DFT results

- B20 PtAl: r2SCAN unit cell volume 116.0 Å³, number of atoms in the cell 8, volume per atom 14.51 Å³
- Mn<sub>4</sub>SnC<sub>2</sub>As [P-6m2, hexagonal]: HSE06 (remark: not the ground state; doubtful) volume of the unit cell (8 atoms) 117.3 Å³, volume per atom 14.66 Å³
- ordered Sr<sub>0.5</sub>Ca<sub>0.5</sub>Cl<sub>2</sub> [I4<sub>1</sub>/a, tetragonal]: r²SCAN+rVV10 unit cell volume 632.4 Å³, number of atoms in the cell 24
- zinc niobium vanadium oxide ZnNbVO<sub>6</sub> [Cm, monoclinic]: r²SCAN-L unit cell volume 210.4 Å³, number of atoms in the cell 18
- molybdenum nickel boride Mo<sub>2</sub>NiB [I-4, tetragonal]: PBE unit cell volume (32 atoms) 380.2 Å³
- In<sub>4</sub>Sb<sub>2</sub>STe<sub>8</sub> [C2/m, monoclinic]: rVV10 unit cell volume 967.4 Å³, number of formula units Z 2
- Mg<sub>4</sub>S<sub>3</sub>Te [R3m, rhombohedral]: Hartree-Fock unit cell volume (hexagonal axes) 630.8 Å³, number of formula units Z 3
- intermetallic SrMgAgZn [R3m, rhombohedral]: r2SCAN cell volume V (hexagonal axes) 311.9 Å³, number of formula units Z 3
- intermetallic Mn<sub>2</sub>FeAl [Pmma, orthorhombic]: r2SCAN unit cell volume (8 atoms) 106.2 Å³
- ZrTiN<sub>2</sub>Cl<sub>2</sub> [Pmm2, orthorhombic]: PBE+D3(BJ) unit cell volume (6 atoms) 108.3 Å³
- indium titanium tin oxide In<sub>3</sub>Ti<sub>2</sub>SnO<sub>6</sub> [C2/m, monoclinic]: HSE06 (remark: doubtful: the cell isn't fully relaxed) volume of the conventional unit cell 352.9 Å³, number of atoms in the cell 24, volume per atom 14.70 Å³
- thallium aluminum phosphide TlAl<sub>3</sub>P<sub>4</sub> [P3m1, trigonal]: PBEsol unit cell volume (Z = 1) 175.4 Å³, volume per atom 21.92 Å³
- C<sub>2</sub>HgN<sub>2</sub>S<sub>2</sub> [P2<sub>1</sub>/c, monoclinic]: r²SCAN+D3(BJ) cell volume V (14 atoms) 268.1 Å³
- CsSc4S6 [P2/m]: r2SCAN volume of the unit cell (Z = 1) 273.6 Å³
- Sr2NiIrO6 [P21/c]: r²SCAN+U unit-cell volume 243.6 Å³, number of atoms in the cell 20
- Al3PAs2 [I-4m2]: PET-OMAD-S (machine-learned potential) unit cell volume (Z = 2) 264.5 Å³, volume per atom 22.04 Å³